Computed values

Task: estimate the r2SCAN+rVV10 result for Na2PaNp2Se6 [C2/m].
Answer: total spin moment 0.00 μB per formula unit

Q: What does r2SCAN meta-GGA give for Zr$_{3}$Al$_{2}$ [P4$_{2}$/mnm]?
A: The total spin moment is 0.00 μB per formula unit.

Q: What does optB88-vdW give for rock-salt lead(II) selenide [Fm$\bar{3}$m]?
A: The total spin moment is 0.00 μB per formula unit.

Task: estimate the r2SCAN meta-GGA result for vesignieite BaCu$_{3}$V$_{2}$O$_{8}$(OH)$_{2}$ [C2/m].
Answer: total spin moment 0.00 μB per formula unit

Task: estimate the r2SCAN+rVV10 result for Pb2Bi2Te5 [P-3m1].
Answer: total spin moment 0.00 μB per formula unit

Task: estimate the rev-vdW-DF2 result for Cu$_{2}$TeBr [R3m].
Answer: total spin moment 0.00 μB per formula unit

Q: What does r2SCAN meta-GGA give for Zr$_{5}$Al$_{3}$C$_{2}$ [I4/mmm]?
A: The total spin moment is 0.00 μB per formula unit.

Q: What does GGA-PBEsol give for W$_{2}$Ir$_{3}$Co$_{3}$ [P$\bar{6}$m2] (remark: another spin order may be lower)?
A: The total spin moment is 1.39 μB per formula unit.

Q: What does r2SCAN meta-GGA give for Zn3TiO5 [P63/mmc]?
A: The total spin moment is 0.00 μB per formula unit.

Q: What does GGA-PBEsol give for Y3HoN4 [Pm-3m] (remark: other calculations of this phase find no net moment)?
A: The total spin moment is 4.04 μB per formula unit.

Task: estimate the r2SCAN+rVV10 result for MgZn$_{3}$Te$_{4}$ [I$\bar{4}$2m].
Answer: total spin moment 0.00 μB per formula unit

Task: estimate the GGA-PBE result for Pt$_{2}$BeZn [Fm$\bar{3}$m].
Answer: total spin moment 0.00 μB per formula unit

Task: estimate the GGA-PBE result for CsLi$_{5}$S$_{3}$ [C2/m].
Answer: total spin moment 0.00 μB per formula unit

Q: What does optPBE-vdW give for WRuNi$_{2}$Ge$_{2}$ [P4mm] (remark: another spin order may be lower)?
A: The total spin moment is 0.53 μB per formula unit.

Task: estimate the r2SCAN meta-GGA result for eta-W$_{3}$Fe$_{3}$C.
Answer: total spin moment 7.65 μB per formula unit

Q: What does r2SCAN meta-GGA give for SrAg$_{5}$Bi$_{3}$ [P4/nmm]?
A: The total spin moment is 0.00 μB per formula unit.